Calculated properties

PET-OMat-S+D3(BJ) (machine-learned potential) gives OsSi₄P₄ (P1) a unit-cell volume (9 atoms) of 149.1 Å³.
r²SCAN+U predicts that sodium plutonium bromide (Na₃PuBr₆) (R3) has a unit cell volume (hexagonal axes, Z = 3) of 953.4 Å³.
r2SCAN predicts that the Ag-Zn-Ga compound Ag₃Zn₃Ga (P1̄) has a unit-cell volume (14 atoms) of 227.4 Å³.
PET-MAD-S 1.6 (machine-learned potential) gives HfGe2SiO8 (Immm) a volume of the conventional unit cell (24 atoms) of 234.8 Å³.